First-principles data

ordered Hf0.5Zr0.5PtS3Se [Cm]
functional: PET-OMAD-S+D3(BJ) (machine-learned potential)
formation energy from the elements: -1.1 eV atom⁻¹

NaSr3Hf2Ta3N10 [C2]
functional: DFT (r2SCAN)
formation energy from the elements: -1.4 eV atom⁻¹

Rh2 Sn1 Y1 [I4/mmm]
functional: DFT (r2SCAN)
formation energy from the elements: -0.8 eV atom⁻¹

cesium thioantimonate(V) [Pnma]
functional: r2SCAN+rVV10
formation energy from the elements: -1.1 eV atom⁻¹

C10H10FeN4O10 [P-1]
functional: r2SCAN+rVV10
formation energy from the elements: -0.7 eV atom⁻¹

Ba2 Cu1 O6 U1 [I4/mmm]
functional: r2SCAN+U
formation energy from the elements: -2.9 eV atom⁻¹

Ag1 Co2 Ta1 [P4/mmm]
functional: PET-OMat-S (machine-learned potential)
formation energy from the elements: 0.0 eV atom⁻¹

Mg3 Se5 Ti1 [P2_1/m]
functional: r2SCAN+rVV10
formation energy from the elements: -1.4 eV atom⁻¹